DFT (r2SCAN) predicts that recoil-free γ-ray resonance absorption by neptunium-237 in monoclinic Sc4Np4O11 (Pm) has a mean isomer shift δ with respect to NpAl2 of 26 mm/s.